Calculated properties

H4B2O4 [P21/c] was studied in HSE06, where its theoretical Eg^dir equals 6.44 eV.

Au₄MgY₃ [R-3m, no. 166] was studied in r2SCAN, where its lightness in the CIE L*a*b* color space equals 76, its CIELAB a* (+ red, − green) equals 7, its b* (CIELAB color) equals 13 and its CIE 1976 a,b chroma equals 15.

Within r2SCAN, GaSc₄SbN [Cmcm, no. 63] is found to have a nearest-neighbour Sc–N distance of 2.16 Å, a nearest-neighbour Sc–Ga distance of 2.91 Å and a nearest-neighbour Sc–Sb distance of 2.92 Å.

AlScTe₃ [Ama2, no. 40] was studied in r2SCAN+rVV10 and r2SCAN, where its centre of the most intense infrared absorption band equals 177 1/cm, its intensity of the strongest infrared line equals 513 km/mol, its infrared intensity sum equals 1814 km/mol and its highest LO frequency of the IR-active modes equals 361 1/cm.

Within HSE06, Sn_{In} in Al₄InBAs₆ [P3m1, no. 156] (1-in-4 replacement) is found to have a theoretical energy gap between occupied and unoccupied states of 0.000 eV.

In₄Pd₂YSr [Amm2, no. 38] was studied in r2SCAN, where its heat of formation equals -0.7 eV per atom.

Cr₂ScYO₈ [F222, no. 22] was studied in r2SCAN+U, where its Vzz(Y) equals 5.64 ×10²¹ V/m², its ηQ(Y) equals 0.42, its Vzz(Sc) equals 1.40 ×10²¹ V/m², its ηQ(Sc) equals 0.10, its Sc NQCC (absolute value) equals 7.45 MHz and its highest ν_NQR(Sc) equals 1.59 MHz.

Within r2SCAN+rVV10, Pd₃B(010) (Pnma)/Na₂Se(111) (Fm-3m) is found to have a closest atomic contact across the interface of 2.63 Å and an interface dipole barrier of 2.27 eV.

GdLaO₃ [Pnma, no. 62] was studied in PBEsol, at the ground state's structure, where its predicted Ce³⁺ 5d level position below the host CBM equals 0.42 eV.

P_{S} in NaBS₂ [R-3c, no. 167] (Wyck. 18e, frac. coords 0.88 0 0.25, defect's lowest-energy growth limit) was studied in r2SCAN with HSE06 band edges, where its formation energy (EF = Eg/2) equals 1.50 eV.

Within r2SCAN, the 119Sn Mössbauer spectrum of KSnF5 [C2/c] is found to have a Sn isomer shift relative to CaSnO₃ or SnO₂ of -0.22 mm/s, a ΔEQ(Sn) of -1.79 mm/s, a Vzz(Sn) of 21.4 ×10²¹ V/m² and a ηQ(Sn) of 0.24.

ZrScAsTe [R3m, no. 160] was studied in r2SCAN+rVV10, where its calculated density equals 6.33 g/cm³, its energy above the convex hull of competing phases equals 4 meV atom⁻¹, its cohesive energy of the solid equals 5.34 eV per atom and its density of states at the Fermi energy equals 0.06 per eV per atom.

Ta_{Nb} in ilmenite NbLiO₃ (1-in-8 replacement) was studied in r2SCAN, where its theoretical largest eigenvalue gap in the neighborhood of the Fermi level equals 4.438 eV and its theoretical energy gap between occupied and unoccupied states equals 4.438 eV. As measured, undoped NbLiO3 (R3c) has a band gap of 4.0 eV (approximate).

Within optB86b-vdW, Al₄CuPdSc₂ [Amm2, no. 38] is found to have an average DOS within approximately ±0.2 eV of the Fermi level of 0.324 states/eV per atom.

Within r2SCAN, Al₃CuY₄ [P4/mmm, no. 123] is found to have a PDOS(EF) of yttrium 4d orbitals per eV per atom of Y of 0.79, a PDOS(EF) of copper 3d orbitals per eV per atom of Cu of 0.22 and a PDOS(EF) of aluminum 3p orbitals per eV per atom of Al of 0.27.

BiHg₂SbO₆ [R-3, no. 148] was studied in mBJ, where its strong optical absorption onset E_onset at 10 μm⁻¹ equals 2.962 eV, its spectral reflectance at 589 nm equals 16.26 %, its index of refraction at 589 nm equals 2.352, its extinction coefficient κ (λ = 589 nm) equals 0.000, its index of refraction at 193 nm equals 1.969 and its extinction coefficient κ (λ = 193 nm) equals 0.948.